Compound & Symmetry & System & Theory & Remark & Energy of H2's fragments side by side in r2SCAN [eV] \\
\hline
W5ReSi12 & Cmme & (001) surface & r2SCAN meta-GGA & on (001), next to Re & -0.53 \\